Simulation summary

CdZn3S3Te (Cm), -1.5% uniaxial strain along [100] by HSE06 → longest distance from Te to its first shell of neighbours 2.707 Å, mean transverse strain 0.490 %
FeNi$_3$Ge$_3$As (Pm), double counting: fixed, bands: r2scan, kelvin: 600 by r2SCAN+DMFT at 600 K with a fixed double counting → magnetic ions' share of the states at the poorer edge of the gap by DMFT, taken as 0 if there is no gap or a wide band sets it 0.00 %